Calculated properties

With DFT (r2SCAN), we obtain for B<sub>6</sub>C<sub>3</sub>Pa<sub>2</sub>Sc (P6/mmm) a distance to the convex hull of 0.0 meV/atom, an E<sub>coh</sub> of 7.06 eV per atom, a Fermi-level density of states of 0.48 per eV per atom, a bare Sommerfeld coefficient of 13.4 mJ/(mol K²), a D<sub>calc</sub> of 7.90 g cm⁻³ and a ΔE<sub>f</sub> with SOC of -0.665 eV per atom. Calculations on BeO (F-43m) with DFT (r2SCAN) yield a molar heat capacity at constant pressure and 300 K of 25.56 J/(mol K) and an absolute entropy at 298.15 K of 13.626 J/(mol K). As measured, BeO (P63mc) has a heat capacity of 25.4 J/(mol K) (298.15 K) and a standard entropy of 14.15 J/(mol K) (298 K). Calculations on Al<sub>2</sub>Co<sub>3</sub>Ga (P-3m1) with PBEsol+DMFT yield an electronic heat capacity coefficient of 7.506 mJ/(mol K²). Calculations on Ba<sub>4</sub>InSi (P-1) with DFT (r2SCAN) yield a distance to the convex hull of 34 meV/atom, an E<sub>coh</sub> of 2.95 eV per atom, a Fermi-level density of states of 0.35 per eV per atom, a bare Sommerfeld coefficient of 4.92 mJ/(mol K²) and a D<sub>calc</sub> of 4.44 g cm⁻³. With r2SCAN+rVV10, quasi-harmonic to first order, at constant pressure, with the electrons' part, if any, we obtain for alpha-GeTe (R3m) a C<sub>p</sub>(300 K) from r2SCAN of 49.2 J/(mol K). As measured, GeTe (R3m) has a heat capacity of 52 J/(mol K). With DFT (r2SCAN), we obtain for AuGe<sub>3</sub>Sr (I4mm) a distance to the convex hull of 47 meV/atom, an E<sub>coh</sub> of 3.78 eV per atom, a Fermi-level density of states of 0.25 per eV per atom, a bare Sommerfeld coefficient of 2.95 mJ/(mol K²), a D<sub>calc</sub> of 7.69 g cm⁻³ and a ΔE<sub>f</sub> with SOC of -0.428 eV per atom. Calculations on ordered Ta<sub>1.5</sub>Nb<sub>0.5</sub>WZn (I4mm) with PBEsol+DMFT yield an electronic heat capacity coefficient of 3.192 mJ/(mol K²). With DFT (r2SCAN), we obtain for C<sub>2</sub>Hf<sub>2</sub>Zr (R-3m) a distance to the convex hull of 42 meV/atom, an E<sub>coh</sub> of 7.60 eV per atom, a Fermi-level density of states of 0.49 per eV per atom, a bare Sommerfeld coefficient of 5.80 mJ/(mol K²), a D<sub>calc</sub> of 10.31 g cm⁻³ and a ΔE<sub>f</sub> with SOC of -0.875 eV per atom. Calculations on Hf<sub>2</sub>Rh<sub>3</sub> (C2/m) with DFT (r2SCAN) yield a distance to the convex hull of 0.0 meV/atom, an E<sub>coh</sub> of 6.76 eV per atom, a Fermi-level density of states of 0.35 per eV per atom, a bare Sommerfeld coefficient of 4.15 mJ/(mol K²), a D<sub>calc</sub> of 13.53 g cm⁻³ and a ΔE<sub>f</sub> with SOC of -0.952 eV per atom. Calculations on Ba3Pd3Sn (Cmcm) with DFT (r2SCAN) yield a distance to the convex hull of 65 meV/atom, an E<sub>coh</sub> of 3.75 eV per atom, a Fermi-level density of states of 0.60 per eV per atom, a bare Sommerfeld coefficient of 9.87 mJ/(mol K²), a D<sub>calc</sub> of 6.92 g cm⁻³ and a ΔE<sub>f</sub> with SOC of -0.647 eV per atom. Calculations on amorphous Si79Al11B10 oxide with r2SCAN+rVV10 (remark: a learned potential made the glass; the cells have voids) yield a vibrational entropy at 300 K of 1.70 k_B per atom and a zero-point energy of 106 meV/atom. With r2SCAN+rVV10, we obtain for Au<sub>2</sub>ClCs<sub>6</sub>I<sub>2</sub> (C2/m) a distance to the convex hull of 83 meV/atom, an E<sub>coh</sub> of 2.62 eV per atom, a Fermi-level density of states of 0.05 per eV per atom, a bare Sommerfeld coefficient of 1.3 mJ/(mol K²), a D<sub>calc</sub> of 4.15 g cm⁻³ and a ΔE<sub>f</sub> with SOC of -1.093 eV per atom.